ordered Cd$_{0.5}$Hg$_{0.5}$Sn$_{0.5}$Ge$_{0.5}$As$_2$ (#82) / DFT-HSE06 / enthalpy of formation: -0.1 eV/atom
C$_{16}$H$_{16}$N$_2$O$_{10}$Zn (#1), conduction electrons / r²SCAN + SOC / largest ratio of power factor to scattering time at room temperature: 4.7 ×10¹⁰ W/(m K² s) / largest ratio of power factor to scattering time at 600 K: 5.7 ×10¹⁰ W/(m K² s) / largest ratio of power factor to scattering time at 900 K: 5.0 ×10¹⁰ W/(m K² s)
Fe3IrPt2 (P4/mmm) / DFT-r2SCAN / highest spin moment in any atom-centred sphere: 3.37 μB
amorphous Si0.5Sr0.5O1.09N0.27 on GaN / DFT-r2SCAN (remark: a learned potential made the glass) / density of the dielectric: 3.593 g/cm³
Sr$_2$Sb$_2$O$_2$Se$_3$ (#12) / r²SCAN + SOC (remark: The undoped crystal's own electrons and holes change the coefficient by 10 μV/K or more up to 10¹⁸ per cm³ at 900 K, and the second set's often at heavier doping and lower temperature too. Those values hang on the gap, and on giving electrons and holes the same relaxation time. r2SCAN usually makes a gap too narrow. HSE06 gives these bands a gap of 1.12 eV) / S (undoped, τ ∝ 1/DOS, 600 K): 343 uV/K / S (undoped, τ ∝ 1/DOS, 900 K): 271 uV/K
Sn$_8$Ni$_2$AuPd (#139) / DFT-r2SCAN / enthalpy of formation: -0.1 eV/atom
SnBa$_2$ (#62), at 600 kelvin / DFT-r2SCAN / lattice heat conductivity: 0.45 W/(m·K) / monoisotopic lattice thermal conductivity: 0.45 W/(m·K) / κ$_{lat}$ (grain size 100 nm): 0.41 W/(m·K) / lattice thermal diffusivity α$_L$: 0.48 mm²/s / C$_V$: 0.93 MJ/(m³ K) / C$_v$-weighted anharmonic phonon linewidth as % of frequency: 6.4
Ga$_2$ZnCuIr$_2$Zr$_3$ (#38) / DFT-r2SCAN / n(Zr 4d) per atom summed over filled states: 3.1 / Zr 4d-band center vs. E$_F$ (occupied states): -2.67 eV / n(Ir 5d) per atom summed over filled states: 8.0 / Ir 5d-band center vs. E$_F$ (occupied states): -3.21 eV / n(Cu 3d) per atom summed over filled states: 9.7 / Cu 3d-band center vs. E$_F$ (occupied states): -3.60 eV
SnNi$_3$Ca$_2$Ge (#51) / DFT-r2SCAN / real part of the dielectric constant at a wavelength of 633 nm: -4.7 / imaginary part of the dielectric function at 633 nm: 15
NaIn3Cl4 (Pmn21) / r²SCAN+rVV10 / calculated smallest direct gap: 1.81 eV
Fe$_4$YLa (#216) / DFT-r2SCAN / saturation magnetization: 0.91 T / spin polarization at E$_F$: -78 %
ScY$_3$O (#221) / DFT-r2SCAN / yttrium electric field gradient (V$_{zz}$): -5.60 ×10²¹ V/m² / EFG asymmetry parameter η at the Y site: 0.00 / scandium electric field gradient (V$_{zz}$): -0.11 ×10²¹ V/m² / EFG asymmetry parameter η at the Sc site: 0.00 / Sc quadrupolar coupling constant C$_Q$ (absolute value): 0.581 MHz / position of the highest-frequency peak in the scandium NQR spectrum: 0.125 MHz